DFT results

Formula; Symmetry; Theory; Remark; Result
monoclinic CsCdPO4; #4; r2SCAN meta-GGA; signs depend on the cell's orientation; "piezoelectric matrix element e34 (stress-charge form) 0.12 C/m2; piezoelectric matrix element e36 (stress-charge form) 0.08 C/m2"
tetragonal Cu2BeSiSe4; #121; r2SCAN meta-GGA; signs depend on the cell's orientation; "piezoelectric matrix element e14 (stress-charge form) -0.16 C/m2; piezoelectric matrix element e36 (stress-charge form) -0.04 C/m2"